{"compound": "HgCN₂", "space_group": "P2₁/c", "system": "uniaxial strain ∥ [001]: +2.4%", "method": "DFT (LDA)", "theoretical lowest direct bandgap [eV]": 2.180}
{"compound": "Zn₄Zr₃Sc", "space_group": "P4/mmm", "method": "DFT-r2SCAN", "elastic shear modulus [GPa]": 47.3, "modulus of elasticity in tension [GPa]": 123, "ν": 0.30, "mass density [g/cm³]": 6.56, "B [GPa]": 105, "universal anisotropy": 1.8}
{"compound": "UAu2Sn", "space_group": "R-3m", "system": "+0.75% uniaxial strain along [1-100]", "method": "DFT-PBEsol", "unit-cell parameter c [angstrom]": 11.99, "mass density [g/cm³]": 14.88, "mean nearest-neighbour distance [angstrom]": 2.988, "smallest first-neighbour distance of gold [angstrom]": 2.983, "longest Au–neighbour distance in the first coordination sphere [angstrom]": 3.027, "mean transverse normal strain [%]": -0.312}
{"compound": "CaY2Cu", "space_group": "P4/mmm", "method": "DFT-r2SCAN", "D(E_F) [per eV per atom]": 0.87}
{"compound": "YTeSe", "space_group": "Immm", "method": "r2SCAN+rVV10", "4d-projected local density of states at the Fermi level per eV per yttrium atom": 0.055, "5s-projected local density of states at the Fermi level per eV per tellurium atom": 0.021, "5p-projected local density of states at the Fermi level per eV per tellurium atom": 0.33, "4p-projected local density of states at the Fermi level per eV per selenium atom": 0.088}
{"compound": "Cu₄Ni", "space_group": "I4/m", "system": "-1.2% (001) biaxial strain", "method": "EAM (force field)", "atomic volume [Å^3/atom]": 11.7}
{"compound": "SnY₄AsTe₂", "space_group": "P2/m", "method": "r2SCAN+rVV10", "imaginary part of the interband dielectric function at 3 eV": 8.4, "imaginary part of the interband dielectric function at 5 eV": 9.4}
{"compound": "Ga4Al2O9", "space_group": "C2/m", "method": "DFT-r2SCAN", "elastic shear modulus [GPa]": 90, "modulus of elasticity in tension [GPa]": 233}
{"compound": "YS₂", "space_group": "C2/m", "system": "evaluated at temperature T = 300 K", "method": "DFT-r2SCAN", "single-grain lattice thermal conductivity κ_l (a axis, 100 nm grain) [W/(m·K)]": 6.0, "intragrain lattice thermal conductivity along b for a grain size of 100 nm [W/(m·K)]": 4.8, "intragrain lattice thermal conductivity along c for a grain size of 100 nm [W/(m·K)]": 5.1}
{"compound": "Ga₂Ag₂GeO₆", "space_group": "C2/m", "system": "at a pressure of 3 GPa", "method": "DFT-PBEsol", "remark": "without LO-TO splitting", "top zone-centre optical mode [cm^-1]": 666}
{"compound": "titanite-type AlCaSiO₄F", "system": "point defect V_Si, defect formation energy minimized over growth conditions", "method": "r2SCAN with HSE06 band edges", "formation energy E_f of the defect with charge +2 for a Fermi level at the top of the valence band [eV]": 2.90, "formation energy E_f of the defect with charge +1 for a Fermi level at the top of the valence band [eV]": 4.79, "formation energy E_f of the defect with charge 0 for a Fermi level at the top of the valence band [eV]": 7.26, "formation energy E_f of the defect with charge -1 for a Fermi level at the top of the valence band [eV]": 10.13}
{"compound": "In₃PdCa₃Ge₂", "space_group": "P6̄2m", "method": "DFT-PBEsol", "ΔH_f [eV atom⁻¹]": -0.66}
{"compound": "CuLa₃GeS₇", "space_group": "P6₃", "system": "point defect Hᵢ, defect formation energy minimized over growth conditions", "method": "r2SCAN with HSE06 band edges", "formation energy E_f of the defect with charge +1 for a Fermi level at the top of the valence band [eV]": 0.34, "formation energy E_f of the defect with charge -1 for a Fermi level at the top of the valence band [eV]": 3.34}
{"compound": "BiSc₃", "space_group": "I4/mmm", "method": "DFT-r2SCAN", "maximum ρλ over the transport axes [×10⁻¹⁶ Ω m²]": 42.8, "spin polarization of the current [%]": 26}
{"compound": "AlMn₅Nb₄", "space_group": "P4/mmm", "method": "DFT-r2SCAN", "K_0 [GPa]": 172}
{"compound": "Mg2Zn3STe4", "space_group": "R3m", "system": "(11-20) surface, 4.3 Å film", "method": "HSEsol", "valence band maximum below the vacuum level [eV]": 6.13}
{"compound": "stannite Cu2CdSnS4", "space_group": "I-42m", "system": "In on Cd's site", "method": "DD-RSH-CAM", "(+1/0) thermodynamic transition level above the valence band edge [eV]": 1.66, "(+1/0) thermodynamic transition level below the conduction band edge [eV]": 0.01}
{"compound": "PbSn2Po3", "space_group": "Immm", "method": "r2SCAN+rVV10", "CIELAB lightness": 91, "CIELAB a*": 0.00, "b*": -2, "chroma C*": 2}
{"compound": "RbKMg2Sb2", "space_group": "P4mm", "method": "PET-OMAD-S (machine-learned potential)", "atomic volume [Å^3/atom]": 32.1}
{"compound": "CuCaSrO₂Cl₂", "space_group": "I4mm", "method": "DFT-r2SCAN", "effective mass of electrons in the (001) plane [m₀]": 0.80}
{"compound": "Cr2Co2SiGe", "space_group": "P-3m1", "system": "2 + 2 superlattice", "method": "DFT-PBEsol", "net magnetic moment μ [μB/atom]": 0.67}
{"compound": "Sc3In2Al", "space_group": "P4/mmm", "method": "DFT-r2SCAN", "3d-projected local density of states at the Fermi level per eV per scandium atom": 0.79, "5s-projected local density of states at the Fermi level per eV per indium atom": 0.019, "5p-projected local density of states at the Fermi level per eV per indium atom": 0.19, "3p-projected local density of states at the Fermi level per eV per aluminum atom": 0.16}
{"compound": "normal spinel Fe₂ZnO₄", "system": "at the r2SCAN+U geometry", "method": "LAK", "theoretical direct gap E_g^dir [eV]": 1.32, "observed": "smallest direct gap = 2.3 eV (spinel, optical)"}
{"compound": "Al₅PdRhSr", "space_group": "Imm2", "method": "DFT-r2SCAN", "4d-projected local density of states at the Fermi level per eV per strontium atom": 0.38, "4d-projected local density of states at the Fermi level per eV per rhodium atom": 0.44, "4d-projected local density of states at the Fermi level per eV per palladium atom": 0.16, "3p-projected local density of states at the Fermi level per eV per aluminum atom": 0.36}